Calculated properties

When alpha-NaFeO2-type KBiSe2 is calculated with HSE06+SOC, the undoped electrical conductivity over relaxation time along the a axis at 900 K is 0.024 ×10¹⁸ per Ω m s and the intrinsic electrical conductivity in the c direction divided by the relaxation time at 900 K is 0.0017 ×10¹⁸ per Ω m s.
We ran r2SCAN+U on Cr2UO6 (P-31m, #162) (at 300 K) and found that its phonon thermal conductivity in the a direction inside one 100 nm grain is 13 W/m·K, its b-axis lattice thermal conductivity of a single 100 nm grain is 13 W/m·K and its intragrain lattice thermal conductivity along c for a grain size of 100 nm is 13 W/m·K.
When Sn5S2I6 (C2/m, #12) is calculated with r2SCAN+rVV10, the hull distance is 4 meV per atom, the cohesive energy is 3.01 eV atom⁻¹, the density ρ is 5.32 g/cc and the ΔHf (incl. SOC) is -0.511 eV atom⁻¹.
When melt-quenched amorphous Se0.41Ge0.23Sb0.18Te0.18 is calculated with r2SCAN+rVV10 (remark: a learned potential made the glass; this method failed its lab check; its conductivities tend to be low), the vibrational thermal conductivity at 600 K in the Allen–Feldman model is 0.156 W/m·K.
We ran SevenNet-l3i5 (machine-learned potential) on LiScTi2O6 (R3, #146) and found that its volume is 10.8 Å³ per atom.
We ran sX-LDA on ZrSi2C3 (Imm2, #44) (+3% uniaxial strain along [010]) and found that its calculated direct gap Eg,dir is 0.655 eV.
When VMn2 (I4/mmm) is calculated with r2SCAN, the formation energy from the elements is -0.16 eV atom⁻¹.
When V2CrPd9 (P4/mmm, #123) is calculated with r2SCAN, the ρλ along the worst axis is 20.0 ×10⁻¹⁶ Ω m².
When CB electrons in Sr4ZrN4 (P-1, #2) is calculated with r2SCAN+SOC, the S at carrier concentration 1e+18 cm⁻³ and T = 300 K is -378 μV K⁻¹, the S at carrier concentration 1e+19 cm⁻³ and T = 300 K is -190 μV K⁻¹ and the S at carrier concentration 1e+20 cm⁻³ and T = 300 K is -58 μV K⁻¹.
When TiV2Ni6 (Immm, #71) is calculated with r2SCAN, the calculated energy band gap is 0.00 eV.
When Li2Ba2AsBi (Amm2, #38) is calculated with vdW-DF-C09, the conduction-band effective mass is 0.29 m_e.
We ran r2SCAN on Mg2AlVO6 (R3, #146) and found that its bulk modulus is 167 GPa.
We ran r2SCAN with HSE06 band edges on a carbon-on-phosphorus substitution in skutterudite IrP3 (Im-3, #204) and found that its (-1/0) charge transition level above the VBM is 0.01 eV and its (-1/0) charge transition level below the CBM is 0.71 eV.
We ran r2SCAN on Ta2S3 (P2_1/m, #11) and found that its ε″ (interband, 0.5 eV) is 33, its ε″ (interband, 0.75 eV) is 22, its ε″ (interband, 1 eV) is 17, its ε″ (interband, 1.25 eV) is 14, its ε″ (interband, 1.5 eV) is 9.0 and its ε″ (interband, 2 eV) is 7.1.
We ran r2SCAN+rVV10 on AuSeO3 (P-1, #2) and found that its hull distance is 68 meV per atom, its cohesive energy is 3.48 eV atom⁻¹, its density ρ is 6.65 g/cc and its ΔHf (incl. SOC) is -0.466 eV atom⁻¹.
When Ba3ScHf2O9 (P-3m1, #164) is calculated with r2SCAN, the TMF is 108 K, the Curie–Weiss temperature is 108 K and the energy width of the spin-wave spectrum is 744 meV.
When Ba3ThS7 (Imm2, #44) is calculated with r2SCAN+rVV10, the K0 is 51 GPa.
When ZrPd6Zn (P4/mmm, #123) is calculated with r2SCAN, the Fermi-level density of states is 0.68 per eV per atom.
We ran PET-OMat-S (machine-learned potential) on Al3P2As (I-4m2) and found that its frequency of the lowest Γ-point optical mode (negative values denote imaginary frequencies) is 102.7 1/cm, its average lattice thermal conductivity at room temperature is 43.40 W/m·K, its lattice thermal conductivity κ⊥ (normal to c) at room temperature is 49.42 W/m·K, its κL along the c axis at room temperature is 31.37 W/m·K and its directionally averaged lattice thermal conductivity at room temperature without isotope scattering is 43.40 W/m·K.
When BaPb3Br4F4 (P4mm) is calculated with r2SCAN, the hull distance is 12 meV per atom, the cohesive energy is 3.85 eV atom⁻¹, the density ρ is 6.91 g/cc and the ΔHf (incl. SOC) is -2.154 eV atom⁻¹.
We ran r2SCAN+U on Ba5SrLa2Fe4O15 (Cc, #9) and found that its number of electrons in occupied 5p states per Ba atom is 5.9, its normalized first moment of the occupied Ba 5p projected density of states about the VBM is -11.26 eV, its number of electrons in occupied 5d states per La atom is 1.2, its normalized first moment of the occupied La 5d projected density of states about the VBM is -2.66 eV, its number of electrons in occupied 4f states per La atom is 0.2 and its normalized first moment of the occupied La 4f projected density of states about the VBM is -1.74 eV.
We ran r2SCAN on SrCaHf2O6 (Imm2) and found that its ν of the strongest IR band is 264 1/cm, its absolute infrared intensity of the most intense band is 1627 km/mol, its total intensity of the IR-active modes is 10966 km/mol and its highest longitudinal-optic (LO) polar mode frequency is 817 1/cm.
We ran HSE06 on Ba2Sr4N3H3 (C2/m, #12) and found that its calculated energy band gap is 2.61 eV.
We ran HSE06 on the (100) surface of Ca2TaN3 (Cmc21) (ending in Ca over N, from the bulk band edges) and found that its surface ionization potential (IP) is 3.58 eV.
We ran r2SCAN+rVV10 on C18H22CuN4O8S2 (P-1, #2) and found that its conduction-band effective mass is 3.20 m_e.
We ran HSEsol on ZnAuSCl (Pmc2_1, #26) and found that its high-frequency dielectric constant is 4.17, its lowest Γ-point optical vibrational wavenumber is 46 1/cm and its highest Γ-point phonon frequency including LO–TO splitting is 396 1/cm.
In the lab, CoPd3 (phase not stated) shows an ordered moment of 2 μB (for Co, neutron diffraction). We ran r2SCAN on CoPd3 (P4/mmm) and found that its Co magnetic moment is 2.28 Bohr magnetons.
We ran r2SCAN+rVV10 on SrCoB (P4/nmm, #129) and found that its lightness (L*) is 66, its redness (a*) is -1, its b* coordinate in CIELAB colour space is 11 and its chroma in the CIE L*a*b* colour space is 11.
When parkerite-type Pd3Bi2Se2 is calculated with HSE06+SOC, the intrinsic S at room temperature along the principal axis with the smallest σ is -2 μV K⁻¹, the intrinsic S at T = 600 K along the principal axis with the smallest σ is -2 μV K⁻¹ and the intrinsic S at T = 900 K along the principal axis with the smallest σ is -1 μV K⁻¹.
We ran r2SCAN+SOC on free holes in CdIn4As4Se (R3m, #160) (remark: The undoped crystal's own electrons and holes change the coefficient by 10 μV/K or more up to 10¹⁸ per cm³ at 300 K, up to 10¹⁹ at 600 K and up to 10²⁰ at 900 K, and the second set's often at heavier doping and lower temperature too. Those values, of which some even have their sign reversed, hang on the gap, and on giving electrons and holes the same relaxation time. r2SCAN usually makes a gap too narrow. HSE06 gives these bands a gap of 0.35 eV) and found that its S at carrier concentration 1e+18 cm⁻³ and T = 900 K is -96 μV K⁻¹, its S at carrier concentration 1e+20 cm⁻³ and T = 900 K is 197 μV K⁻¹ and its S at carrier concentration 1e+21 cm⁻³ and T = 900 K is 99 μV K⁻¹.
When Ba3CaRu2O9 (P63/mmc) is calculated with r2SCAN shifted to the HSE06 gap, the calculated excess of the optical onset over the energy gap is 0.08 eV, the direct-transition absorption onset at α = 10 × 10⁴ cm⁻¹ is 3.01 eV, the α_direct at λ = 589 nm is 0.00 per μm and the η_max of an ideal 0.5 μm thick solar cell (direct transitions only) is 6.8 %.
We ran HSE06 on Ca2P2Se6 (P2_1/c, #14) and found that its calculated minimum direct band gap is 3.21 eV and its calculated band gap including spin-orbit coupling is 3.16 eV.